CuHg2AlSe4 (I-4), Cu on Al's site, in the growth that favours it most
functional: r²SCAN+rVV10 with HSE06 band edges
remark: further charges may be stable
E_form (EF at midgap): 0.43 eV

ordered Ba0.5Ca0.5Ga2O4 (#44), neutral point defect V_Ca, Ca-rich conditions
functional: DFT (r2SCAN)
net magnetic moment change Δμ: 0.0 μB

Ag2CaSiS4 (#23)
functional: DFT (r2SCAN)
formation energy relative to the convex hull: 32 meV/atom
cohesive energy Ec: 3.99 eV/atom
ρ_calc: 4.03 g/cm³

ordered In0.8Al0.1Ga0.1As (#8)
functional: DFT (r2SCAN)
average nearest-neighbor distance around Al (CN = 4): 2.486 angstrom
average nearest-neighbor distance around Ga (CN = 4): 2.491 angstrom

CaNiCu (Cm)
functional: DFT (r2SCAN)
CIE 1976 lightness: 78
a* (CIELAB colour): 1
CIELAB b* (+ yellow, − blue): 1
C* (CIELAB color): 2

CuCaF4 (#30)
functional: DFT (r2SCAN)
magnetisation μ0M: 0.16 T

Al2CrO5 (Cmcm)
functional: r²SCAN+U
max. atomic-sphere spin moment ms: 1.63 μB

monoclinic HfO2 (P21/c), C on O's site next to interstitial H
functional: PBE0
remark: C_O–H_i(+5) may not be converged
binding energy Eb ((C_O–H_i)⁵⁺ from C_O⁴⁺ + H_i⁺, isolated defects minus complex): -0.42 eV

BiRbCl14 (#1)
functional: r²SCAN+rVV10
formation energy from the elements: -0.70 eV/atom

Ba2ZnGaN (P21/m)
functional: r²SCAN+rVV10
shear modulus: 15.6 GPa
Young's modulus of elasticity: 41.1 GPa
Poisson's ratio ν: 0.32
ρ_calc: 5.21 g/cm³
bulk modulus: 37.8 GPa
Ranganathan–Ostoja-Starzewski anisotropy index: 0.60

double perovskite ErNaCs2Br6
functional: hybrid DFT (HSE06)
remark: 4f levels left out
computed band-gap energy: 5.63 eV

ErSI (#59)
functional: r²SCAN+rVV10
hole effective mass along a: 0.62 m_0
mh* (∥ c): 0.82 m_0
b-axis hole effective mass: 1.2 m_0

Bi2W2O9 (Pbcn), interstitial Bi
functional: r²SCAN with HSE06 band edges
unpaired electron count at charge +3: 0.00
unpaired electron count at charge +1: 0.00
unpaired electron count at charge 0: 1

ordered Ga0.2Al0.8As0.2Sb0.8 (#160), (0001)-plane biaxial strain: +3%
functional: hybrid DFT (HSE06)
volume per atom: 29.4 Å³ per atom

BaSeF (#12)
functional: r²SCAN+rVV10
volume per atom: 24.1 Å³ per atom

Ni2CoCa2As3 (#71)
functional: DFT (r2SCAN)
Ca 3d partial density of states at the Fermi level per eV per Ca atom: 0.18
Co 3d partial density of states at the Fermi level per eV per Co atom: 0.64
Ni 3d partial density of states at the Fermi level per eV per Ni atom: 0.86
As 4s partial density of states at the Fermi level per eV per As atom: 0.019
As 4p partial density of states at the Fermi level per eV per As atom: 0.29

HfNd2Rb2S6 (#12)
functional: hybrid DFT (HSE06)
remark: 4f levels left out
computed smallest valence-to-conduction band separation at the same k-point: 3.15 eV
computed Eg (with SOC): 2.91 eV
computed direct band gap with SOC: 3.14 eV

CsN2H5 (#62), point defect C_N, Wyck. 4c, x/a = 0.49, y/b = 0.25, z/c = 0.74
functional: r²SCAN with HSE06 band edges
transition level ε(0/-) measured from the VBM: 1.91 eV
transition level ε(0/-) measured down from the CBM: 2.02 eV

VAmLiF6 (#163)
functional: r²SCAN+U
magnetisation μ0M: 0.87 T
P(EF): 100 %

WMn3O6 (#148)
functional: r²SCAN+U
average linear TEC at T = 1000 K: 13.2 10⁻⁶/K

Cd2Mg2S3Se (Amm2)
functional: PET-MAD-S 1.6 (machine-learned potential)
formation energy from the elements: -1.21 eV/atom

HfTi2GaC (P4/mmm)
functional: DFT (r2SCAN)
ωp: 3.11 eV
root-mean-square Fermi velocity: 3.26 ×10⁵ m/s
product of electrical resistivity ρ and carrier mean free path λ: 17.8 ×10⁻¹⁶ Ω m²
lowest plasma frequency ωp: 3.09 eV
maximum plasma frequency: 3.12 eV
electrical resistivity times electron mean free path (ρ·λ) for transport along the best axis: 17.2 ×10⁻¹⁶ Ω m²

Cu3CaSr2O6 (#123)
functional: r²SCAN+U
Sr-site Vzz: 4.90 ×10²¹ V/m²
asymmetry parameter η of the Sr EFG tensor: 0.00
magnitude of the Sr quadrupole coupling constant: 36.1 MHz
highest Sr NQR frequency: 6.02 MHz
Ca-site Vzz: -2.07 ×10²¹ V/m²
asymmetry parameter η of the Ca EFG tensor: 0.00

AlZnF5 (#71), hole transport
functional: r²SCAN+SOC
remark: The holes are so heavy that they may hop rather than move in bands, which the calculation assumes
maximum power factor per unit relaxation time (PF/τ) at 300 K: 12 ×10¹⁰ W/(m K² s)
maximum power factor per unit relaxation time (PF/τ) at 600 K: 18 ×10¹⁰ W/(m K² s)
maximum power factor per unit relaxation time (PF/τ) at 900 K: 21 ×10¹⁰ W/(m K² s)

MoSeTe (#186), 2D form, layer count 2
functional: HSE06@PBE
computed band-gap energy: 1.19 eV

In3NaAs2S2 (#115)
functional: PET-MAD-S 1.6 (machine-learned potential)
elastic constant C44: 16.18 GPa
Poisson's ratio νH in the Hill approximation: 0.339
longitudinal sound velocity vl (polycrystalline): 3.883 km/s
aggregate shear-wave velocity VS: 1.915 km/s
θD from elastic constants: 211.7 K

VSb4O12 (#1)
functional: r²SCAN+U
nearest-neighbour bond length d(V–O): 1.80 angstrom
nearest-neighbour bond length d(Sb–O): 1.88 angstrom

Sn3Ni2La2 (#63)
functional: DFT (r2SCAN)
formation energy from the elements: -0.59 eV/atom

ZrAl2S5 (#15)
functional: r²SCAN+rVV10
volume per atom: 20.3 Å³ per atom

Na3BN2 (P21/c)
functional: DFT (r2SCAN)
shear modulus: 25.5 GPa
Young's modulus of elasticity: 65.6 GPa
Poisson's ratio ν: 0.29
ρ_calc: 2.19 g/cm³
bulk modulus: 50.9 GPa
Ranganathan–Ostoja-Starzewski anisotropy index: 0.70
experiment: density 2.15 g/cm³ (monoclinic, X-ray density from lattice parameters)

zircon-type HfSiO4, Fe_i diffusion, q = +3, unpaired electrons: 5
functional: DFT (r2SCAN)
remark: this method missed its lab check
migration barrier along [0 0 1]: 0.34 eV

ordered Mg0.5Cd0.5S (#156)
functional: DFT (r2SCAN)
frequency of the most intense Raman mode: 65 cm^-1
Raman peak area percent (strongest line): 68
scattering efficiency of the most intense Raman band: 170 ×10⁻⁹ per cm per sr
total Raman scattering efficiency S: 250 ×10⁻⁹ per cm per sr
mean ε∞: 4.50